Task: estimate the r2SCAN with HSE06 band edges result for a vanadium self-interstitial in ScVO2(SeO3)2 [No. 14].
Answer: unpaired-spin count for q = +5 0.00, unpaired-spin count for q = +4 1, unpaired-spin count for q = +3 2, unpaired-spin count for q = +2 3 and unpaired-spin count for q = 0 1

Task: estimate the r2SCAN with HSE06 band edges result for a missing Zn atom in Zn2AlO2N [No. 36].
Answer: unpaired-spin count for q = -1 1 and unpaired-spin count for q = -2 0.00

Task: estimate the r2SCAN with HSE06 band edges result for Pt vacancy in Rb2Pt(CN)4 [Imma].
Answer: unpaired-spin count for q = +2 0.00, unpaired-spin count for q = +1 1 and unpaired-spin count for q = 0 0.00

Task: estimate the r2SCAN with HSE06 band edges result for a Se self-interstitial in roterbärite (BiCuPdSe3).
Answer: unpaired-spin count for q = +1 1 and unpaired-spin count for q = 0 0.00

Q: What does r2SCAN with HSE06 band edges give for a Mg-on-Si antisite in olivine-type Mg2SiS4 (remark: further charges may be stable)?
A: The unpaired-spin count for q = +3 is 1, the unpaired-spin count for q = +2 is 0.00, the unpaired-spin count for q = -1 is 1 and the unpaired-spin count for q = -2 is 0.00.

Task: estimate the r2SCAN with HSE06 band edges result for C on O's site in BaTiO3 [Amm2] (site 4e at 0.5 0.24 0.27) (remark: By its imaginary polar vibration the perfect crystal would distort at 0 K, and these numbers are for the undistorted form).
Answer: unpaired-spin count for q = +4 0.00, unpaired-spin count for q = 0 0.00, unpaired-spin count for q = -1 1 and unpaired-spin count for q = -2 0.00

Q: What does r2SCAN with HSE06 band edges give for a S self-interstitial in cubic ZnIn2S4 [No. 227] (remark: further charges may be stable)?
A: The unpaired-spin count for q = +4 is 0.00, the unpaired-spin count for q = +3 is 1, the unpaired-spin count for q = +2 is 0.00 and the unpaired-spin count for q = 0 is 0.00.

Q: What does r2SCAN with HSE06 band edges give for an Al self-interstitial in zinc-blende AlN (remark: further charges may be stable)?
A: The unpaired-spin count for q = +3 is 0.00, the unpaired-spin count for q = +2 is 1 and the unpaired-spin count for q = +1 is 0.00.

Task: estimate the r2SCAN with HSE06 band edges result for a Nb dopant on a vanadium site in V2O3(SeO4)2 [No. 15] (remark: further charges may be stable).
Answer: unpaired-spin count for q = +3 1 and unpaired-spin count for q = 0 0.00

Q: What does r2SCAN with HSE06 band edges give for a Mg dopant on an Al site in Al5As3S3 [No. 25] (Wyckoff position 2g (0, 0.35, 0.03)) (remark: further charges may be stable)?
A: The unpaired-spin count for q = 0 is 1 and the unpaired-spin count for q = -1 is 0.00.

Q: What does r2SCAN with HSE06 band edges give for a missing Se atom in stannite-type CuZn2GaSe4?
A: The unpaired-spin count for q = +2 is 0.00, the unpaired-spin count for q = 0 is 0.00, the unpaired-spin count for q = -1 is 1 and the unpaired-spin count for q = -2 is 0.00.

Q: What does r2SCAN with HSE06 band edges give for a Ga self-interstitial in Lu3Ga5O12 garnet?
A: The unpaired-spin count for q = +3 is 0.00, the unpaired-spin count for q = +2 is 1 and the unpaired-spin count for q = +1 is 0.00.

Q: What does r2SCAN+rVV10 with HSE06 band edges give for an As-on-In antisite in CuAu-I InAlAs2 (remark: further charges may be stable)?
A: The unpaired-spin count for q = +2 is 0.00, the unpaired-spin count for q = +1 is 1 and the unpaired-spin count for q = 0 is 0.00.

Task: estimate the r2SCAN with HSE06 band edges result for a Mo self-interstitial in Y2MoO3(SeO3)3 [No. 2].
Answer: unpaired-spin count for q = +6 0.00, unpaired-spin count for q = +3 1, unpaired-spin count for q = +2 2, unpaired-spin count for q = +1 1, unpaired-spin count for q = 0 2 and unpaired-spin count for q = -1 1

Task: estimate the r2SCAN with HSE06 band edges result for a Cu dopant on a Zn site in zinc-blende ZnSe (remark: further charges may be stable).
Answer: unpaired-spin count for q = 0 1 and unpaired-spin count for q = -1 0.00

Task: estimate the r2SCAN with HSE06 band edges result for Au vacancy in AuAsO4 [C2/c].
Answer: unpaired-spin count for q = +1 0.00, unpaired-spin count for q = -1 0.00, unpaired-spin count for q = -2 1 and unpaired-spin count for q = -3 0.00

Task: estimate the r2SCAN with HSE06 band edges result for a Li dopant on a Zn site in Zn3BeO4 [No. 31] (on the 2a site, fractional coordinates 0, 0.15, 0) (remark: further charges may be stable).
Answer: unpaired-spin count for q = 0 1 and unpaired-spin count for q = -1 0.00

Q: What does r2SCAN with HSE06 band edges give for a Ba self-interstitial in norsethite BaMg(CO3)2 [No. 167] (remark: further charges may be stable)?
A: The unpaired-spin count for q = +2 is 0.00, the unpaired-spin count for q = +1 is 1 and the unpaired-spin count for q = 0 is 0.00.

Task: estimate the r2SCAN with HSE06 band edges result for a W dopant on a Nb site in double perovskite Sr2DyNbO6.
Answer: unpaired-spin count for q = +1 0.00, unpaired-spin count for q = 0 1 and unpaired-spin count for q = -1 2

Task: estimate the r2SCAN+rVV10 with HSE06 band edges result for a Co dopant on a Te site in BaTeS3 [No. 62].
Answer: unpaired-spin count for q = +3 0.00, unpaired-spin count for q = +2 1, unpaired-spin count for q = 0 1 and unpaired-spin count for q = -2 3

Q: What does r2SCAN with HSE06 band edges give for a Sb dopant on a Ge site in Mg2GeO4 [No. 74] (remark: further charges may be stable)?
A: The unpaired-spin count for q = +1 is 0.00 and the unpaired-spin count for q = 0 is 1.

Task: estimate the r2SCAN with HSE06 band edges result for an O self-interstitial in cuprite Cu2O (remark: further charges may be stable).
Answer: unpaired-spin count for q = -1 1

Task: estimate the r2SCAN+rVV10 with HSE06 band edges result for a missing Se atom in MoSeS [No. 164].
Answer: unpaired-spin count for q = 0 0.00 and unpaired-spin count for q = -1 1

Q: What does r2SCAN+rVV10 with HSE06 band edges give for a C dopant on an As site in Al4Sb3As [No. 215]?
A: The unpaired-spin count for q = 0 is 1 and the unpaired-spin count for q = -1 is 0.00.